BaAuSb (P63/mmc, no. 194), electron transport by r2SCAN with spin–orbit coupling (remark: The undoped crystal's own electrons and holes change the coefficient by 10 μV/K or more up to 10¹⁹ per cm³ at 300 K, up to 10²⁰ at 600 K and up to 10²⁰ at 900 K, and the second set's often at heavier doping and lower temperature too. Those values, of which some even have their sign reversed, hang on the overlap, and on giving electrons and holes the same relaxation time. r2SCAN can close a real gap) -> highest power factor over relaxation time (300 K) 5.7 ×10¹⁰ W/(m K² s), highest power factor over relaxation time (600 K) 24 ×10¹⁰ W/(m K² s), highest power factor over relaxation time (900 K) 47 ×10¹⁰ W/(m K² s)
HfTe2/ML BiOI by r2SCAN+rVV10 -> unrelaxed work of separation 0.215 J/m², spacing 3.697 Å, work function of the contact 4.870 eV, change of vacuum level on adding the sheet -0.064 eV
Ca3ZnO4 (Pmn21, no. 31) by r2SCAN -> energy above hull 122 meV/atom, cohesive energy 5.09 eV/atom, density 3.43 g/cm³
Ni3MoTe4 (P-43m, no. 215) by r2SCAN -> colour CIELAB (L*) 75, colour CIELAB (a*) -1, colour CIELAB (b*) 9, colour CIELAB (C*) 9
Zr5Ni2Sb (I4/mcm, no. 140) by r2SCAN -> electrons per atom (filled shells, Sb 5p) 3.7, band centre from the Fermi level (filled shells, Sb 5p) -3.65 eV
YMg4Cu (Pmma, no. 51) by r2SCAN -> plasma frequency 3.88 eV, rms Fermi velocity 5.03 ×10⁵ m/s, resistivity times mean free path 17.8 ×10⁻¹⁶ Ω m², lowest plasma frequency 3.03 eV, highest plasma frequency 4.73 eV, resistivity times mean free path along best axis 13.5 ×10⁻¹⁶ Ω m²
Zr3CSe3 (P21/m) by r2SCAN -> states at the Fermi level per eV per atom of its element (Zr 4d) 0.44, states at the Fermi level per eV per atom of its element (C 2p) 0.041, states at the Fermi level per eV per atom of its element (Se 4p) 0.086
CSe2 (P42/mnm, no. 136), at 0.5 GPa by HSE06+D3 -> change in volume -11.92 %
TbCrB4 (Pbam) by r2SCAN -> elastic constant (C11) 516 GPa, elastic constant (C12) 62.1 GPa, elastic constant (C13) 73.6 GPa, elastic constant (C22) 513 GPa, elastic constant (C23) 79.0 GPa, elastic constant (C33) 397 GPa
Rb2K12Se7 (P-6, no. 174) by r2SCAN -> volume 35.6 Å³/atom
YScIn2O6 (R3), electrons by HSE06 with spin–orbit coupling -> Seebeck coefficient at 300 K (doping 1e+18 per cm³) -372 μV/K, Seebeck coefficient at 300 K (doping 1e+19 per cm³) -184 μV/K, Seebeck coefficient at 300 K (doping 1e+20 per cm³) -54 μV/K
CrIr2Pt (P4/mmm) by r2SCAN -> sizes of spin moments (with spin-orbit coupling, Cr) 2.59 μB, sizes of spin moments (with spin-orbit coupling, Ir) 0.27 μB, net spin moment (with spin-orbit coupling) 1.97 μB per formula unit
C4H6S4 (P21/c, no. 14) by r2SCAN+rVV10 -> mean Bader basin volume (C) 10.1 Å³, mean Bader basin volume (H) 5.7 Å³, mean Bader basin volume (S) 25.0 Å³
ZrCoAs (Pnma, no. 62) by r2SCAN -> plasma frequency 0.90 eV, rms Fermi velocity 1.61 ×10⁵ m/s, resistivity times mean free path 109 ×10⁻¹⁶ Ω m², lowest plasma frequency 0.82 eV, highest plasma frequency 0.97 eV, resistivity times mean free path along best axis 91.7 ×10⁻¹⁶ Ω m²
CaLa7Y4 (P-1, no. 2) by r2SCAN -> net magnetic moment 0.00 μB/atom
Pd5Pt4Ag (P4/mmm, no. 123) by r2SCAN -> resistivity times mean free path along worst axis 14.1 ×10⁻¹⁶ Ω m², spin polarisation of current 10 %
olivine-type NiPO4 by r2SCAN+U -> mean phonon frequency (Ni) 251 cm-1, mean phonon frequency (P) 571 cm-1, mean phonon frequency (O) 497 cm-1
C6H5BrN2 (P-1), at 4 GPa by GLLB-SC -> calculated band gap 3.46 eV
WPt2 (I4/mmm, no. 139) by r2SCAN -> permittivity at 633 nm (ε1) -13, permittivity at 633 nm (ε2) 25
BiNbO4 (C2/c, no. 15) by r2SCAN -> formation energy -2.28 eV/atom
fluorite-type LuH2, +1.5% shear strain between [001] and [110] by HSE06 -> lowest optical phonon at the zone centre (negative if imaginary) 962.5 cm⁻¹
Ge(001)/ScCu2Ga interface by r2SCAN -> interface energy 0.19 J/m²
Ba3ScTe5 (P63/mcm, no. 193), holes in the valence band by r2SCAN with spin–orbit coupling (remark: The undoped crystal's own electrons and holes change the coefficient by 10 μV/K or more up to 10²⁰ per cm³ at 300 K, up to 10²¹ at 600 K and up to 10²¹ at 900 K, and the second set's often at heavier doping and lower temperature too. Those values, of which some even have their sign reversed, hang on the overlap, and on giving electrons and holes the same relaxation time. r2SCAN can close a real gap. HSE06 gives these bands no gap) -> Seebeck coefficient at 600 K (doping 1e+18 per cm³) 0 μV/K, Seebeck coefficient at 600 K (doping 1e+19 per cm³) 0 μV/K, Seebeck coefficient at 600 K (doping 1e+20 per cm³) -1 μV/K, Seebeck coefficient at 600 K (doping 1e+21 per cm³) -2 μV/K
thortveitite-type Sc2Ge2O7 by HSE06 -> formation energy -2.72 eV/atom